Computed values

[HSE06] (100)-oriented CdS2Zn surface [P-4m2], 17.7 Å film: calculated band gap = 2.68 eV
[r2SCAN] Bi5Li11Ti [Cm]: bulk modulus = 29 GPa